Computed values

- Mn3Ge (Pm-3n): DFT-r2SCAN (remark: the magnetic order is undecided) magnetic moment 0.00 μB/formula unit
- RhPt6Ag (P4/mmm): DFT-r2SCAN magnetic moment 3.0 μB/formula unit
- CaCoPtSi2 (I-4m2): DFT-r2SCAN (remark: another spin order may be lower) magnetic moment 0.86 μB/formula unit
- MnCoGa (I4mm): rev-vdW-DF2 magnetic moment 4.18 μB/formula unit